Calculated properties

PtRuW2 in P4/mmm
functional: HSE03
unit cell volume (Z = 1): 59.22 Å³

antifluorite lithium selenide
functional: DFT-PBE
unit cell volume (Z = 4): 217.5 Å³
volume per atom: 18.13 Å³

BaCaO4 in P-1
functional: PBE0
unit cell volume: 90.72 Å³
number of formula units Z: 1

NbO2F (niobium dioxyfluoride) in Imma
functional: DFT-HSE06
unit cell volume (Z = 4): 240.6 Å³

Ag3S4Te in Pmn21
functional: r²SCAN+rVV10
unit cell volume (16 atoms): 374.6 Å³

fcc nickel
functional: DFT (LDA)
unit cell volume (4 atoms): 40.12 Å³

Al8GaN10Sc in C2/m
functional: DFT-r2SCAN
unit cell volume (40 atoms): 347.7 Å³
volume per atom: 8.694 Å³

MgV2O6 (magnesium metavanadate) in C2/m
functional: DFT-PBEsol
unit cell volume (18 atoms): 236.8 Å³

C4MoNb2W in Cm
functional: HISS+SOC
unit cell volume (16 atoms): 171.0 Å³

F6MnNa2 in Fm-3m
functional: PET-OMat-S (machine-learned potential)
unit cell volume (36 atoms): 476.7 Å³
volume per atom: 13.24 Å³

K2PdS2 in Immm
functional: r²SCAN+rVV10
unit cell volume (Z = 2): 236.5 Å³

HfLi2Lu3NO11Ta2 in P1
functional: DFT-r2SCAN
unit cell volume: 251.6 Å³
number of atoms in the cell: 20
volume per atom: 12.58 Å³

Br4Ga2HgTe2 in P2/m
functional: r²SCAN+rVV10
unit cell volume: 298.5 Å³
number of atoms in the cell: 9

rock-salt tin telluride
functional: PET-MAD-S 1.6 (machine-learned potential)
unit cell volume (Z = 4): 260.5 Å³
volume per atom: 32.57 Å³

AlAs6Ga5 in P3m1
functional: DFT-PBE
unit cell volume (Z = 1): 284.7 Å³
volume per atom: 23.72 Å³

CoTi in P-6m2
functional: MACE-MPA-0 (machine-learned potential)
unit cell volume (Z = 1): 27.11 Å³
volume per atom: 13.55 Å³